Computed values

FeNbTe (F-43m), double counting: fixed, bands: pbesol, kelvin: 600 by PBEsol+DMFT at 600 K with a fixed double counting, paramagnetic -> calculated paramagnetic-phase band gap from dynamical mean-field theory 0.0 eV, m*/m_band (DMFT) 1.25, DMFT electronic specific heat coefficient per formula unit 17.6 mJ/(mol K²), largest long-time local moment (z component, paramagnetic DMFT) 0.28 μB, maximum instantaneous local moment along a single axis (DMFT) 1.74 μB
hexagonal AuLaAs (#194) by r²SCAN -> density of states within about 0.2 eV of the Fermi energy 0.776 states/eV per atom
monoclinic Er2Na2B2TeO10 (#14), at 300 K by r²SCAN -> lattice thermal conductivity (κl) along [100] 2.8 W/(m K), lattice thermal conductivity along the b axis 3.6 W/(m K), c-axis phonon thermal conductivity kph 4.3 W/(m K)
ZrO2 (P21/c), Ta migration by the interstitial mechanism, monoclinic, charge +2, unpaired electrons: 1 by r²SCAN -> migration barrier along [1 0 1] 2.61 eV, 3D migration energy Em (upper bound) 2.94 eV
TaI2Cl2 (Immm), (031) surface by r2SCAN+rVV10 -> surface energy 0.15 J m⁻²
orthorhombic Al3Ag4Sr2 (#69) by r²SCAN -> N(EF) 0.43 per eV per atom
SnICl (Pnma) by r2SCAN+rVV10 -> dNN(Sn–Cl) 2.62 Å, dNN(Sn–I) 3.07 Å
two-layer Nb2CS2 by r2SCAN+rVV10 -> normal traction–separation stiffness 64.8 GPa/nm, interfacial shear stiffness 19.0 GPa/nm, vertical gap between the layers' outermost atomic centres 3.00 Å